Calculated properties

orthorhombic perovskite O3ScV, (001) face, terminated by 2 O, with O beneath / r2SCAN+U / surface energy per unit area: 1.75 J/m2
In2SbSe (P4/mmm, #123), (111) face / r2SCAN / surface energy per unit area: 0.40 J/m2
Ca3GeN3 (R-3, #148), (0001) face, terminated by 3 Ca, with GeN3 beneath / r2SCAN / surface energy per unit area: 1.01 J/m2
As2MoSe (P-1, #2), (001) face / r2SCAN+rVV10 / surface energy per unit area: 0.55 J/m2
Ac2CaGe2 (P4/mbm, #127), (221) face / r2SCAN+rVV10 / surface energy per unit area: 1.15 J/m2
Br2I4Rb2Tc (C2/m, #12), (110) face, film thickness 12.3 Å / rVV10 (remark: doubtful: it includes the strain energy of another functional's geometry) / surface energy per unit area: 0.19 J/m2
FeO7P2Rb (P2_1/c, #14), (001) face, terminated by a half layer of O, with a half layer of O and Rb beneath / r2SCAN+U / surface energy per unit area: 0.50 J/m2
B4Mn2V (Immm, #71), (015) face / r2SCAN / surface energy per unit area: 2.83 J/m2
InSeTe (P2_1/c, #14), (100) face / r2SCAN+rVV10 / surface energy per unit area: 0.17 J/m2
Ru6SbTi5 (Immm, #71), (001) face, film thickness 13.0 Å / r2SCAN / surface energy per unit area: 2.93 J/m2
Ca2IrO5 (Pnma, #62), (100) face / r2SCAN (remark: perhaps lowered by a distortion) / surface energy per unit area: 0.85 J/m2
Cd2ZnS3 (Imm2), (130) surface / r2SCAN / surface energy per unit area: 0.65 J/m2